Task: estimate the r2SCAN result for Ru₇Lu₄Ge₆ (Im3̄m).
Answer: cell volume V (34 atoms) 559.3 Å³

Task: estimate the PET-OMAD-S (machine-learned potential) result for Bi₄Sc₅Se (I4/m).
Answer: volume of the unit cell 497.1 Å³ and number of formula units Z 2

Task: estimate the LDA+U result for ZnO₂ (Pa3̄).
Answer: unit cell volume (12 atoms) 101.2 Å³ and volume per atom 8.430 Å³

Task: estimate the r2SCAN result for TiHfMg₂N₄ (I4̄m2).
Answer: volume of the unit cell 167.0 Å³ and number of formula units Z 2

Task: estimate the PBE result for SnZnNb₆ (Pm3̄).
Answer: volume of the conventional unit cell 145.0 Å³ and number of formula units Z 1

Task: estimate the PBE result for GeSiO₄ (P2₁).
Answer: cell volume V (12 atoms) 185.6 Å³ and volume per atom 15.47 Å³

Task: estimate the r2SCAN result for GdNaGe₂₈Te₆Se₂₄ (P1).
Answer: unit cell volume (Z = 1) 1501 Å³

Q: What does r2SCAN give for cubic BiAgCs₂Cl₆?
A: The unit-cell volume is 1261 Å³ and the number of formula units Z is 4.

Task: estimate the r2SCAN result for LiSbAs₂ (I4̄2d).
Answer: volume of the conventional unit cell (16 atoms) 422.5 Å³

Q: What does SCAN+rVV10 give for Te₃SeO₈ (Pm)?
A: The volume of the unit cell is 176.2 Å³ and the number of formula units Z is 1.

Task: estimate the r2SCAN result for Ti2CoZn (P4/mmm).
Answer: volume of the unit cell (Z = 1) 56.08 Å³ and volume per atom 14.02 Å³

Task: estimate the PET-MAD-S 1.6+D3(BJ) (machine-learned potential) result for WO₃ (P6₃22).
Answer: volume of the unit cell 93.22 Å³, number of formula units Z 2 and volume per atom 11.65 Å³

Q: What does r2SCAN give for LiNa₅S₆ (Amm2)?
A: The conventional cell volume (24 atoms) is 513.4 Å³ and the volume per atom is 21.39 Å³.

Q: What does PBEsol give for Pd₂Co₅Mn₃ (P3m1)?
A: The unit cell volume (10 atoms) is 111.9 Å³.

Q: What does r2SCAN+rVV10 give for BiRb₃Se₃ (R3m)?
A: The unit cell volume (hexagonal axes, 21 atoms) is 763.4 Å³ and the volume per atom is 36.35 Å³.

Q: What does r2SCAN give for Ga₂Mg₂Se₅ (P3̄m1)?
A: The unit-cell volume is 214.4 Å³, the number of formula units Z is 1 and the volume per atom is 23.82 Å³.